DFT results

| formula | symmetry | theory | result |
|---|---|---|---|
| CuPdH2 | P4/mmm, No. 123 | DFT (r2SCAN) | conventional cell volume 31.88 Å³; number of atoms in the cell 4 |
| Zn8FeGa3O9N3 | P1 | DFT (r2SCAN) | conventional cell volume 282.5 Å³; number of formula units Z 1; volume per atom 11.77 Å³ |
| Cr2Sc5Li4 | Pbam, No. 55 | DFT (PBE) | conventional cell volume 450.3 Å³; number of atoms in the cell 22 |
| FeCo4Ni2 | Cm | MEAM (force field) | conventional cell volume (14 atoms) 156.2 Å³ |
| GaPtRh2 | P4/mmm, No. 123 | DFT (r2SCAN) | conventional cell volume (4 atoms) 56.68 Å³ |
| rock-salt vanadium nitride | - | GFN1-xTB (tight binding) | conventional cell volume (Z = 4) 66.17 Å³ |
| MnIr6Zn | P4/mmm | DFT (r2SCAN) | conventional cell volume (Z = 1) 111.8 Å³ |
| ScCa2SbO6 | R3, No. 146 | DFT (r2SCAN) | conventional cell volume (hexagonal axes) 371.1 Å³; number of atoms in the cell 30 |
| alpha-lead fluoride | - | DFT (PBEsol) | conventional cell volume (Z = 4) 189.8 Å³ |
| SnTh2 | I4/mcm, No. 140 | DFT (r2SCAN) | conventional cell volume 375.5 Å³; number of formula units Z 4 |
| FeMn2O6 | P21/c, No. 14 | r²SCAN+U | conventional cell volume (18 atoms) 170.8 Å³ |
| CaRhSi | Pnma | DFT (r2SCAN) | conventional cell volume 215.3 Å³; number of atoms in the cell 12 |
| TiRh2Ge | Fm-3m, No. 225 | DFT (r2SCAN) | conventional cell volume (Z = 4) 227.6 Å³ |
| Cu2BaSb2 | P4/nmm, No. 129 | DFT (r2SCAN) | conventional cell volume (Z = 2) 236.2 Å³ |
| Sn2AcKO6 | Cm, No. 8 | DFT (r2SCAN) | conventional cell volume 271.2 Å³; number of atoms in the cell 20 |
| GaIn2Sb3 | I-4m2, No. 119 | PET-OMat-S+D3(BJ) (machine-learned potential) | conventional cell volume 394.7 Å³; number of atoms in the cell 12 |
| hexagonal GeSb4Te7 | P-3m1 | rev-vdW-DF2 | conventional cell volume 379.5 Å³; number of atoms in the cell 12; volume per atom 31.63 Å³ |
| SnSb | P-6m2 | LAK | conventional cell volume (Z = 1) 58.99 Å³ |
| WNbLiO6 | R3, No. 146 | r²SCAN+rVV10 | conventional cell volume (hexagonal axes, 27 atoms) 309.1 Å³ |
| Sn3Sb2Te3 | P4/mmm | DFT (r2SCAN) | conventional cell volume 250.7 Å³; number of atoms in the cell 8 |
| Al5In3Zn4Se16 | P-4, No. 81 | r²SCAN+rVV10 | conventional cell volume 701.1 Å³; number of formula units Z 1; volume per atom 25.04 Å³ |
| NaAu2P | I41/amd | r²SCAN+rVV10 | conventional cell volume (Z = 8) 673.0 Å³ |
| Al2CuPt2Zr3Mg | Amm2, No. 38 | DFT (PBEsol) | conventional cell volume (Z = 2) 313.8 Å³; volume per atom 17.43 Å³ |
| Au5V4Ta6 | P42/mnm, No. 136 | DFT (PBE) | conventional cell volume (Z = 2) 503.7 Å³ |
| cubic double perovskite CrAgCs2Br6 | - | r²SCAN+U+rVV10 | conventional cell volume 1219 Å³; number of formula units Z 4 |
| Si7C | P-43m | DFT (r2SCAN) | conventional cell volume (Z = 1) 138.4 Å³ |
| Sc2AuAl3 | Pmm2 | DFT (r2SCAN) | conventional cell volume 110.5 Å³; number of atoms in the cell 6; volume per atom 18.41 Å³ |
| TcLa2C2 | Pnma, No. 62 | DFT (r2SCAN) | conventional cell volume 385.8 Å³; number of atoms in the cell 20 |
| Al3In2P3As2 | R3m, No. 160 | DFT (PBEsol) | conventional cell volume (hexagonal axes) 700.4 Å³; number of atoms in the cell 30 |
| FeN | P63mc | DFT (r2SCAN) | conventional cell volume (Z = 2) 44.24 Å³ |
| Ba2ZrSnO6 | Fm-3m | r²SCAN+SOC | conventional cell volume (Z = 4) 578.2 Å³ |
| Sn2CuZnP3Sb | P1, No. 1 | DFT-LDA | conventional cell volume 181.6 Å³; number of formula units Z 1 |